First-principles data

We ran rev-vdW-DF2 on SnZr2Se3Te2S (No. 8) and found that its volume of the unit cell (18 atoms) is 493.8 Å³. We ran PET-MAD-S 1.6 (machine-learned potential) on BaPt2As (No. 122) (remark: doubtful) and found that its volume of the unit cell is 447.2 Å³ and its number of formula units Z is 4. When Ni3InGe2 (No. 191) is calculated with DFT (r2SCAN), the volume of the unit cell is 88.26 Å³ and the number of atoms in the cell is 6. We ran hybrid DFT (HSE06) on Ag2HgGeSe2S2 (No. 31) and found that its volume of the unit cell (Z = 2) is 401.3 Å³. We ran PET-MAD-S 1.6 (machine-learned potential) on CsZnBr3 (No. 12) and found that its volume of the unit cell (20 atoms) is 725.1 Å³ and its volume per atom is 36.26 Å³. We ran PW91 on Li2CoMnO4 (I-4m2) and found that its volume of the unit cell is 136.0 Å³ and its number of formula units Z is 2. When RbYSe4 (No. 125) is calculated with r2SCAN+rVV10, the volume of the unit cell (Z = 2) is 332.5 Å³ and the volume per atom is 27.71 Å³. When ordered Si2.5Ge0.5C2 (No. 44) is calculated with DFT (r2SCAN), the volume of the unit cell (20 atoms) is 238.3 Å³. When AuInS2 (No. 33) is calculated with PET-OMat-S (machine-learned potential), the volume of the unit cell is 422.1 Å³ and the number of formula units Z is 4. We ran DFT (r2SCAN) on BaCoGaN2 (No. 14) and found that its volume of the unit cell is 312.4 Å³ and its number of formula units Z is 4. We ran DFT (r2SCAN) on KZn4As3 (No. 63) and found that its volume of the unit cell is 723.5 Å³ and its number of atoms in the cell is 32. We ran r2SCAN+rVV10 on CsRbPdCl4 (No. 47) and found that its volume of the unit cell is 235.8 Å³ and its number of atoms in the cell is 7. When Ga4AlN5 (R-3m) is calculated with DFT-PBEsol, the volume of the unit cell (hexagonal axes) is 275.6 Å³ and the number of atoms in the cell is 30. We ran DFT (LDA) on ZnAl2TiO6 (R3) and found that its volume of the unit cell (hexagonal axes) is 271.8 Å³ and its number of formula units Z is 3. We ran DFT (r2SCAN) on SrLaCu2As2 (P-3m1) and found that its volume of the unit cell is 131.4 Å³ and its number of formula units Z is 1. We ran DFT (r2SCAN) on tantalum hemicarbide (Ta2C) (No. 64) and found that its volume of the unit cell is 331.4 Å³ and its number of atoms in the cell is 24. When La5Rh2Ag (No. 140) is calculated with DFT (r2SCAN), the volume of the unit cell (32 atoms) is 913.9 Å³. We ran r2SCANh on HgZn15Ge16O48 (No. 146) and found that its volume of the unit cell (hexagonal axes) is 2374 Å³ and its number of formula units Z is 3. When Cu2In2SeS3 (No. 5) is calculated with r2SCAN+rVV10, the volume of the unit cell is 347.2 Å³ and the number of formula units Z is 2. When RuPt4Al2 (No. 107) is calculated with DFT-PBEsol, the volume of the unit cell (Z = 2) is 205.6 Å³ and the volume per atom is 14.69 Å³. We ran SevenNet-l3i5 (machine-learned potential) on MgZn5O6 (No. 115) and found that its volume of the unit cell is 148.3 Å³ and its number of formula units Z is 1. When ZnZr (No. 164) is calculated with PET-OMat-S (machine-learned potential), the volume of the unit cell is 80.45 Å³, the number of atoms in the cell is 4 and the volume per atom is 20.11 Å³. When La3RuSbSiO2Br (P4/nmm) is calculated with r2SCAN+rVV10, the volume of the unit cell is 387.4 Å³ and the number of formula units Z is 2. When Rb3BAs2 (No. 15) is calculated with r2SCAN+rVV10, the volume of the unit cell is 813.4 Å³, the number of atoms in the cell is 24 and the volume per atom is 33.89 Å³. When Sn3SiGe2N8 (No. 6) is calculated with MACE-MPA-0+D3(BJ) (machine-learned potential), the volume of the unit cell is 199.0 Å³ and the number of formula units Z is 1. When Hf2S2SeTe (No. 8) is calculated with rev-vdW-DF2, the volume of the unit cell is 597.1 Å³, the number of formula units Z is 4 and the volume per atom is 24.88 Å³. We ran PET-OMat-S (machine-learned potential) on B11 TiCu and found that its volume of the unit cell (Z = 2) is 57.37 Å³ and its volume per atom is 14.34 Å³. When LiAg2Al (No. 225) is calculated with optB88-vdW, the volume of the unit cell (Z = 4) is 253.1 Å³. We ran DFT-PBEsol on Ag2Au (No. 63) and found that its volume of the unit cell (Z = 4) is 201.4 Å³. When hcp lead (No. 194) is calculated with DFT-PBEsol, the volume of the unit cell (2 atoms) is 59.80 Å³ and the volume per atom is 29.90 Å³. We ran SevenNet-l3i5 (machine-learned potential) on La6GaFeO2 (No. 225) (remark: not the ground state) and found that its volume of the unit cell is 1031 Å³ and its number of formula units Z is 4. When Y3Ni2Ag3 (P-62m) is calculated with DFT (r2SCAN), the volume of the unit cell (Z = 1) is 162.5 Å³ and the volume per atom is 20.31 Å³.